Calculated properties

compound; symmetry; system; method; bulk modulus [GPa]
Sr2ScP2Cl; P-3m1; no spin; DFT-r2SCAN; 50